Simulation summary

Within r²SCAN, NiAs-type PtSb in P63/mmc is found to have a rms displacement along one axis at 0 K (Pt) of 0.036 Å and a rms displacement along one axis at 0 K (Sb) of 0.036 Å.
ordered W0.5Mo0.5TeSe in P-6m2 was studied in r2SCAN+rVV10, where its rms displacement along one axis at 0 K (W) equals 0.028 Å, its rms displacement along one axis at 0 K (Mo) equals 0.033 Å, its rms displacement along one axis at 0 K (Te) equals 0.034 Å and its rms displacement along one axis at 0 K (Se) equals 0.037 Å.
Within r²SCAN, Cu2Al3 in P-3m1 is found to have a rms displacement along one axis at 0 K (Cu) of 0.044 Å and a rms displacement along one axis at 0 K (Al) of 0.053 Å.
CdBeS2 in P-4m2 was studied in r²SCAN, where its rms displacement along one axis at 0 K (Cd) equals 0.043 Å, its rms displacement along one axis at 0 K (Be) equals 0.071 Å and its rms displacement along one axis at 0 K (S) equals 0.050 Å.
Within r2SCAN+rVV10, BaYSe2F in P4/mmm is found to have a rms displacement along one axis at 0 K (Ba) of 0.048 Å, a rms displacement along one axis at 0 K (Y) of 0.037 Å, a rms displacement along one axis at 0 K (Se) of 0.050 Å and a rms displacement along one axis at 0 K (F) of 0.081 Å.
La2MnZrS6 in P21/c was studied in r²SCAN, where its rms displacement along one axis at 0 K (La) equals 0.039 Å, its rms displacement along one axis at 0 K (Mn) equals 0.051 Å, its rms displacement along one axis at 0 K (Zr) equals 0.039 Å and its rms displacement along one axis at 0 K (S) equals 0.053 Å.
MnGeTeO6 in P312 was studied in r2SCAN+U, where its rms displacement along one axis at 0 K (Mn) equals 0.045 Å, its rms displacement along one axis at 0 K (Ge) equals 0.034 Å, its rms displacement along one axis at 0 K (Te) equals 0.028 Å and its rms displacement along one axis at 0 K (O) equals 0.052 Å.
AgIn3As2Se2 in P-4m2 was studied in r2SCAN+rVV10, where its rms displacement along one axis at 0 K (Ag) equals 0.059 Å, its rms displacement along one axis at 0 K (In) equals 0.043 Å, its rms displacement along one axis at 0 K (As) equals 0.043 Å and its rms displacement along one axis at 0 K (Se) equals 0.047 Å.